LaSe2 [P21/c], N on Se's site, site 4e at 0.5 0.68 0.38, in the growth that favours it most by r²SCAN+rVV10 with HSE06 band edges -> midgap formation energy 3.22 eV
Ba3Au4Sb4 [C2/m] by r²SCAN+rVV10 -> average partial charge on barium by Bader partitioning 1.33 e, average partial charge on gold by Bader partitioning -0.75 e, average partial charge on antimony by Bader partitioning -0.25 e